Calculated properties

| compound | symmetry | method | remark | net moment per formula unit [μB] |
|---|---|---|---|---|
| VMo$_3$O$_6$ | No. 7 | r2SCAN+U | - | 1.0 |
| LiCu$_3$Ru$_2$O$_6$ | No. 12 | r2SCAN | - | 0.00 |
| Fe$_3$Ni$_3$Pd$_2$ | No. 47 | r2SCAN | - | 12.26 |
| PtAu4 | I4/m | r2SCAN | - | 0.00 |
| Sr$_2$PdPt | No. 38 | r2SCAN+rVV10 | - | 0.00 |
| Ba$_7$RhTa$_{16}$O$_{48}$ | No. 162 | PBEsol | the magnetic order is undecided | 3.00 |
| MnCu$_4$In | No. 186 | HSE12 | - | 4.55 |
| AlBO$_3$ (aluminium orthoborate) | No. 33 | HSE06 | - | 0.00 |
| BaMnC | P4/nmm | r2SCAN+rVV10 | - | 0.00 |
| Zr5Tc4 | I-43m | r2SCAN | - | 0.00 |
| cubic Laves phase GdAl$_2$ | - | LAK | - | 7.47 |
| RbTa(BO$_3$)$_2$ | No. 148 | r2SCAN | - | 0.00 |
| Ru2WGa | Fm-3m | PBEsol | - | 0.00 |
| Ag$_3$Co$_2$Br$_8$ | No. 12 | r2SCAN+U+rVV10 | - | 5.16 |
| V$_3$CS$_2$ | No. 166 | r2SCAN | - | 0.00 |
| Gd$_2$RuO$_5$ | No. 12 | r2SCAN | the magnetic order is undecided | 2.50 |
| Fe8Ge3O16 | P1 | r2SCAN+U | - | 0.00 |
| Na$_2$TiV$_2$O$_8$ | No. 12 | r2SCAN+rVV10 | - | 0.00 |
| ThP$_2$S$_6$ | No. 84 | r2SCAN | - | 0.00 |
| FeCoPt$_6$Ni$_6$ | No. 8 | PBEsol | another spin order may be lower | 10.27 |
| C15 NpOs$_2$ | - | PBE | - | 0.00 |
| HgSn4Se4 | I-42m | PBE | - | 0.00 |
| Tl$_2$SeO$_3$ (thallous selenite) | No. 8 | r2SCAN+rVV10 | - | 0.00 |
| perovskite LuGaO$_3$ | No. 62 | r2SCAN+U | - | 0.00 |
| Na$_4$BaO$_3$ | No. 146 | r2SCAN | - | 0.00 |
| Ta$_2$MoC$_2$ | No. 139 | r2SCAN | - | 0.00 |
| Zr$_6$CoZn | No. 139 | r2SCAN | - | 1.13 |
| Co$_2$PtRh$_{12}$ | No. 87 | r2SCAN | another spin order may be lower | 7.49 |
| MnAuAg | No. 107 | r2SCAN+rVV10 | - | 4.17 |
| antiperovskite Ti$_3$InN | - | r2SCAN | - | 0.00 |
| Zn$_3$Mn$_2$O$_5$ | No. 36 | r2SCAN | - | 0.00 |
| Bi$_3$InO$_7$ | No. 20 | HSE06 | - | 0.00 |